Simulation summary

- YCu2GaSi [#107]: r2SCAN meta-GGA bulk modulus 114 GPa